Simulation summary

formula, symmetry, functional, spectral width of the hyperbolic region [eV], chroma in the L*a*b* color space, color coordinate L*, CIE a*, CIE 1976 colour parameter b*, lowest principal plasma energy [eV]
tetragonal Co7 Fe3, P4/mmm, r2SCAN+rVV10, 0.00, 4, 75, 2, -3, 6.75
Pt4B3, C2/c, r2SCAN, 0.00, 4, 79, 1, 4, 3.28